First-principles data

We ran r2SCAN on the Mo-Pt compound MoPt3 [#59] (remark: metallic, and in good metals electrons carry most of the heat) and found that its bulk over shear modulus is 2.78, its longitudinal sound speed is 4.80 km/s, its transverse sound speed is 2.36 km/s, its mean sound speed is 2.66 km/s, its Debye temperature is 319 K and its minimum lattice thermal conductivity is 0.86 W/(m K).